Simulation summary

1. AlFeCo in I4mm, no. 107: EAM (force field) unit-cell volume (Z = 2) 75.42 Å³, volume per atom 12.57 Å³
2. Pd$_6$MnHf in P4/mmm, no. 123: PET-OMat-S (machine-learned potential) unit-cell volume 124.8 Å³, number of formula units Z 1
3. rock-salt HfC in Fm-3m: PBE unit-cell volume 100.3 Å³, number of formula units Z 4, volume per atom 12.54 Å³
4. La2MnReIn10 in I4/mmm: PBEsol unit-cell volume (28 atoms) 674.4 Å³
5. Al$_4$Mn$_8$Sc in C2, no. 5: PBE unit-cell volume 344.8 Å³, number of formula units Z 2, volume per atom 13.26 Å³
6. TiSr$_2$Ba$_2$GeS$_8$ in Pm, no. 6: PET-OMAD-S+D3(BJ) (machine-learned potential) unit-cell volume (14 atoms) 343.9 Å³
7. K$_3$TcO$_2$C$_4$N$_4$ in P$\bar{1}$, no. 2: r2SCAN unit-cell volume (14 atoms) 268.0 Å³
8. KBeH3 in I4/mmm: r2SCAN unit-cell volume 516.4 Å³, number of atoms in the cell 40
9. GaInHf$_4$ in Cmmm, no. 65: r2SCAN unit-cell volume 249.1 Å³, number of formula units Z 2
10. rock-salt AgCl in Fm-3m: r²SCAN+rVV10 unit-cell volume (Z = 4) 166.3 Å³, volume per atom 20.79 Å³
11. WSr$_4$N$_4$Cl$_2$ in P2$_1$/m, no. 11: r2SCAN unit-cell volume (22 atoms) 484.4 Å³
12. DyK$_2$Cl$_5$ in Pnma, no. 62: r²SCAN+rVV10 unit-cell volume (Z = 4) 826.9 Å³